Computed values

MgKAs (space group P4/nmm)
functional: ensemble Monte Carlo (on r²SCAN's valleys corrected by HSE06)
electron ⟨v⟩ over the first 50 nm travelled at F = 100 kV/cm: 2.27 10⁷ cm/s
electron vd (100 kV/cm): 0.96 10⁷ cm/s